When PdZrSe2 [P3m1, no. 156] is calculated with r2SCAN, of the electrons alone, at long wavelengths, the n is 4.506 and the optical anisotropy Δn is 1.154. When Sr3(AsO4)2 [R-3m, no. 166] is calculated with r2SCAN, of the electrons alone, at long wavelengths, the n is 1.776 and the optical anisotropy Δn is 0.017.